Compound; Symmetry; Method; Remark; Result
Ca3Y2Sb4; R3; DFT-r2SCAN; -; unit cell volume (hexagonal axes, 81 atoms) 2452 Å³
rhombohedral Cu₂CoTi₃S₈; R3̄m, no. 166; DFT-r2SCAN; -; unit cell volume (hexagonal axes, Z = 3) 724.1 Å³
rhombohedral Co₂Cu₄Al; R3m, no. 160; DFT-PBEsol; -; "unit cell volume (hexagonal axes, 21 atoms) 240.7 Å³; volume per atom 11.46 Å³"
rhombohedral silver chromite; R3m, no. 160; DFT-PBEsol; not the ground state; "unit cell volume (hexagonal axes, 12 atoms) 136.8 Å³; volume per atom 11.40 Å³"
tetragonal TmAu₂; I4/mmm, no. 139; revTPSS; -; unit cell volume (Z = 2) 117.3 Å³
orthorhombic TmCuS₂; Pnma, no. 62; DFT-r2SCAN; -; "unit cell volume 319.0 Å³; number of formula units Z 4"
tetragonal sodium metaborate; I4̄2d, no. 122; PET-MAD-S 1.6 (machine-learned potential); -; "unit cell volume (16 atoms) 134.9 Å³; volume per atom 8.432 Å³"
TiSiC2; R3m; PET-OMat-S (machine-learned potential); -; unit cell volume (hexagonal axes, Z = 3) 143.2 Å³
Ag3AuSe2; R32; DFT-HSE06; -; unit cell volume (hexagonal axes, 18 atoms) 407.3 Å³
Ga4Sb3P; P-43m; LAK; -; unit cell volume (8 atoms) 223.6 Å³
Pb2Mn2S3Te; Pm; DFT (LDA); -; "unit cell volume 193.0 Å³; number of formula units Z 1; volume per atom 24.13 Å³"
rhombohedral Rb₄KH₅; R3̄m, no. 166; optB88-vdW; -; "unit cell volume (hexagonal axes) 761.4 Å³; number of formula units Z 3"